First-principles data

Ba4Re6O19 in #197 by a learned potential, quasi-harmonic to first order, at constant pressure, without any electrons' part, on a structure that the potential relaxed and DFT didn't → heat capacity at constant pressure at 300 K by a learned potential 560 J/(mol K)
Cs3Ga2S4 in #15 by r2SCAN+rVV10 → energy above the hull (EAH) 154 meV per atom, E_coh 3.42 eV/atom, DOS at the Fermi level 0.18 per eV per atom, bare linear specific-heat coefficient γb 3.87 mJ/(mol K²), volumetric mass density 3.82 g/cm^3
Ag4MnTe4 in #121 by r2SCAN+rVV10 → energy above the hull (EAH) 108 meV per atom, E_coh 2.99 eV/atom, DOS at the Fermi level 0.53 per eV per atom, bare linear specific-heat coefficient γb 11.25 mJ/(mol K²), volumetric mass density 6.49 g/cm^3, ΔEf with SOC -0.083 eV/atom
VMoP2 in P-3m1 by PBEsol+DMFT → γel 5.488 mJ/(mol K²)
Sn2NbTe6 in #12 by PBEsol+DMFT → γel 12.186 mJ/(mol K²)
BaPt5Si2 in Immm by r²SCAN → energy above the hull (EAH) 47 meV per atom, E_coh 5.79 eV/atom, DOS at the Fermi level 0.37 per eV per atom, bare linear specific-heat coefficient γb 6.88 mJ/(mol K²), volumetric mass density 13.66 g/cm^3, ΔEf with SOC -0.785 eV/atom
Pd4Ni in I4/mmm, -1% uniaxial strain along [110] by PBEsol+DMFT → γel 43.660 mJ/(mol K²)
ReB2-type ruthenium diboride (RuB2) in #194, (10-10) slab, 5.0 Å film by PBEsol+DMFT → γel 2.517 mJ/(mol K²)
Mo6Fe11C5 in #12 by r²SCAN → energy above the hull (EAH) 139 meV per atom, E_coh 5.54 eV/atom, DOS at the Fermi level 0.57 per eV per atom, bare linear specific-heat coefficient γb 29.7 mJ/(mol K²), volumetric mass density 8.44 g/cm^3
Rb2CoSe2 in #72 by r2SCAN+rVV10 → vibrational entropy S_vib at T = 50 K 42.0 J/(mol K), vibrational entropy S_vib at T = 100 K 99.5 J/(mol K), vibrational entropy S_vib at T = 200 K 175.0 J/(mol K), vibrational entropy S_vib at T = 298 K 223.0 J/(mol K), vibrational entropy S_vib at T = 600 K 308.5 J/(mol K), vibrational entropy S_vib at T = 1000 K 372.0 J/(mol K)
GaAlPBi in #115 by GGA-PBEsol → lowest optical phonon frequency at Γ (imaginary shown as negative) 34.26 cm^-1, mean linear thermal expansivity at 300 K 5.453 ×10⁻⁶ K⁻¹, mode-averaged Grüneisen parameter at T = 300 K 0.648, heat capacity at 300 K under constant pressure 91.28 J/(mol K), entropy at 298.15 K 133.32 J/(mol K)
Nb2GeSTe in #156 by PBEsol+DMFT → γel 5.075 mJ/(mol K²)
HfBi in P213 by r²SCAN → energy above the hull (EAH) 23 meV per atom, E_coh 4.55 eV/atom, DOS at the Fermi level 0.42 per eV per atom, bare linear specific-heat coefficient γb 2.00 mJ/(mol K²), volumetric mass density 13.48 g/cm^3, ΔEf with SOC -0.194 eV/atom
Sr2Ca2P2O in #139 by r²SCAN → heat capacity at 50 K and constant volume 43.4 J/(mol K), heat capacity at 100 K and constant volume 99.4 J/(mol K), heat capacity at 200 K and constant volume 144.9 J/(mol K), heat capacity at 298 K and constant volume 159.6 J/(mol K), heat capacity at 600 K and constant volume 170.8 J/(mol K), heat capacity at 1000 K and constant volume 172.9 J/(mol K)
LuNi in #62 by r²SCAN → energy above the hull (EAH) 0.0 meV per atom, E_coh 4.94 eV/atom, DOS at the Fermi level 0.58 per eV per atom, bare linear specific-heat coefficient γb 2.74 mJ/(mol K²), volumetric mass density 10.53 g/cm^3
WMoCr in #107 by r²SCAN → energy above the hull (EAH) 156 meV per atom, E_coh 5.54 eV/atom, DOS at the Fermi level 0.51 per eV per atom, bare linear specific-heat coefficient γb 3.63 mJ/(mol K²), volumetric mass density 12.73 g/cm^3, ΔEf with SOC 0.158 eV/atom